Q: What does r2SCAN+rVV10 shifted to the HSE06 gap give for PmAcS3 (Pnma) (remark: 4f levels left out)?
A: The calculated absorption onset relative to the band gap is 0.84 eV, the E_onset (direct absorption, α = 10/μm) is 3.32 eV, the direct-transition absorption coefficient α(589 nm) is 0.010 per μm and the ideal PCE at 0.5 μm absorber thickness (direct transitions only) is 8.6 %.